Calculated properties

## Ni6NbSb (space group Pmm2)
DFT-r2SCAN results
Ni–Ni nearest-neighbor distance: 2.51 Å
nearest-neighbour bond length d(Nb–Ni): 2.57 Å
nearest-neighbour bond length d(Ni–Sb): 2.58 Å

## AlInSr2Te5 (space group Cmc21)
r2SCAN+rVV10 results
nearest-neighbour bond length d(Al–Te): 2.57 Å
nearest-neighbour bond length d(In–Te): 2.80 Å
nearest-neighbour bond length d(Sr–Te): 3.33 Å

## HgLuRbTe3 (space group Cmcm)
r2SCAN+rVV10 results
nearest-neighbour bond length d(Hg–Te): 2.77 Å
nearest-neighbour bond length d(Lu–Te): 3.06 Å
nearest-neighbour bond length d(Rb–Te): 3.68 Å

## PuSc2Li3S6 (space group C2/m)
DFT-r2SCAN results
nearest-neighbour bond length d(Li–S): 2.58 Å
nearest-neighbour bond length d(Sc–S): 2.60 Å
nearest-neighbour bond length d(Pu–S): 2.75 Å

## Sc5Ge2Se2 (space group Cmce)
DFT-r2SCAN results
nearest-neighbour bond length d(Sc–Ge): 2.73 Å
nearest-neighbour bond length d(Sc–Se): 2.76 Å

## Nb3Ti2Ge3 (space group Cmcm)
DFT-r2SCAN results
Ti–Ti nearest-neighbor distance: 2.59 Å
nearest-neighbour bond length d(Nb–Ge): 2.62 Å

## Bi2Sr2Ba2S (space group I4/mmm)
r2SCAN+rVV10 results
nearest-neighbour bond length d(Sr–S): 2.76 Å
nearest-neighbour bond length d(Ba–S): 3.20 Å
nearest-neighbour bond length d(Ba–Bi): 3.56 Å

## Zn3Ir (space group P63/mmc)
DFT-r2SCAN results
Zn–Zn nearest-neighbor distance: 2.65 Å
nearest-neighbour bond length d(Ir–Zn): 2.66 Å

## C7H5CuN6S (space group P21/c)
r2SCAN+rVV10 results
nearest-neighbour bond length d(N–H): 1.04 Å
nearest-neighbour bond length d(C–H): 1.08 Å
nearest-neighbour bond length d(C–N): 1.18 Å
N–N nearest-neighbor distance: 1.32 Å
C–C nearest-neighbor distance: 1.37 Å
nearest-neighbour bond length d(C–S): 1.64 Å

## UPbK2Br8 (space group P2/m)
r2SCAN+U results
nearest-neighbour bond length d(U–Br): 2.79 Å
nearest-neighbour bond length d(Pb–Br): 2.91 Å
nearest-neighbour bond length d(K–Br): 3.15 Å

## Sr2NiCuAl4 (space group Amm2)
DFT-r2SCAN results
nearest-neighbour bond length d(Ni–Al): 2.45 Å
nearest-neighbour bond length d(Cu–Al): 2.50 Å
nearest-neighbour bond length d(Sr–Ni): 3.07 Å
nearest-neighbour bond length d(Sr–Cu): 3.13 Å

## Zn4NiCo (space group Cmmm)
DFT-r2SCAN results
nearest-neighbour bond length d(Co–Zn): 2.43 Å
nearest-neighbour bond length d(Ni–Zn): 2.43 Å

## GaCo4La (space group P-6m2)
DFT-r2SCAN results
Co–Co nearest-neighbor distance: 2.42 Å
nearest-neighbour bond length d(Co–Ga): 2.48 Å
nearest-neighbour bond length d(La–Ga): 3.02 Å

## Ce5Li5Si4N12 (space group P-4b2)
DFT-r2SCAN results
nearest-neighbour bond length d(Si–N): 1.72 Å
nearest-neighbour bond length d(Li–N): 2.03 Å
nearest-neighbour bond length d(Ce–N): 2.47 Å

## Sr4CaMn2O6S2 (space group P-4m2)
DFT-r2SCAN results
nearest-neighbour bond length d(Mn–O): 1.95 Å
nearest-neighbour bond length d(Sr–O): 2.45 Å
nearest-neighbour bond length d(Ca–S): 2.70 Å

## SnNb4B2S (space group P-6m2)
DFT-r2SCAN results
nearest-neighbour bond length d(Nb–B): 2.25 Å
nearest-neighbour bond length d(Nb–S): 2.58 Å
nearest-neighbour bond length d(Nb–Sn): 2.98 Å

## FeMoVNb (space group F-43m)
DFT-r2SCAN results
nearest-neighbour bond length d(Nb–Fe): 2.67 Å
nearest-neighbour bond length d(V–Mo): 2.67 Å

## CaLaMo2O8 (space group I-4)
r2SCAN+U results
nearest-neighbour bond length d(Mo–O): 1.78 Å
nearest-neighbour bond length d(La–O): 2.44 Å
nearest-neighbour bond length d(Ca–O): 2.48 Å

## HfInTe2 (space group R3m)
r2SCAN+rVV10 results
nearest-neighbour bond length d(Hf–Te): 2.88 Å
nearest-neighbour bond length d(In–Te): 3.37 Å

## Tl2MnPdBr6 (space group C2/m)
r2SCAN+U+rVV10 results
nearest-neighbour bond length d(Pd–Br): 2.45 Å
nearest-neighbour bond length d(Mn–Br): 2.58 Å
nearest-neighbour bond length d(Tl–Pd): 3.24 Å

## CoMn (space group Cm)
DFT-r2SCAN results
Co–Co nearest-neighbor distance: 2.43 Å
nearest-neighbour bond length d(Mn–Co): 2.48 Å

## Ce3Pt4 (space group R-3)
DFT-r2SCAN results
Pt–Pt nearest-neighbor distance: 2.87 Å
nearest-neighbour bond length d(Ce–Pt): 2.89 Å

## Cd4SeF6 (space group R-3m)
DFT-r2SCAN results
nearest-neighbour bond length d(Cd–F): 2.27 Å
nearest-neighbour bond length d(Cd–Se): 2.78 Å

## Fe3CrTi4 (space group P4/mmm)
DFT-r2SCAN results
nearest-neighbour bond length d(Ti–Fe): 2.55 Å
nearest-neighbour bond length d(Ti–Cr): 2.63 Å

## Fe2Ce2O3S2 (space group I4/mmm)
DFT-r2SCAN results
nearest-neighbour bond length d(Fe–O): 2.00 Å
nearest-neighbour bond length d(Ce–O): 2.34 Å
nearest-neighbour bond length d(Fe–S): 2.60 Å

## Mo2Nb3Ti2 (space group C2/m)
DFT-r2SCAN results
nearest-neighbour bond length d(Ti–Mo): 2.72 Å
nearest-neighbour bond length d(Nb–Mo): 2.74 Å
Nb–Nb nearest-neighbor distance: 2.75 Å

## Y2Ni3GaSn4 (space group P-4m2)
DFT-r2SCAN results
nearest-neighbour bond length d(Ni–Sn): 2.45 Å
nearest-neighbour bond length d(Ga–Sn): 2.65 Å
nearest-neighbour bond length d(Y–Ni): 3.22 Å

## FeMnGe (space group Pnma)
DFT-r2SCAN results
nearest-neighbour bond length d(Fe–Ge): 2.38 Å
nearest-neighbour bond length d(Mn–Ge): 2.56 Å

## Y2OSe2 (space group Pnma)
DFT-r2SCAN results
nearest-neighbour bond length d(Y–O): 2.23 Å
nearest-neighbour bond length d(Y–Se): 2.79 Å

## C9H17NO6 (space group P21)
r2SCAN+rVV10 results
nearest-neighbour bond length d(H–O): 0.97 Å
nearest-neighbour bond length d(H–N): 1.03 Å
nearest-neighbour bond length d(C–H): 1.09 Å
nearest-neighbour bond length d(C–O): 1.22 Å

## Np2Sr3BaN6 (space group C2/m)
DFT-r2SCAN results
nearest-neighbour bond length d(Np–N): 2.03 Å
nearest-neighbour bond length d(Sr–N): 2.44 Å
nearest-neighbour bond length d(Ba–N): 2.70 Å

## Ti8LiO16 (space group P1)
r2SCAN+U results
nearest-neighbour bond length d(Li–O): 1.84 Å
nearest-neighbour bond length d(Ti–O): 1.85 Å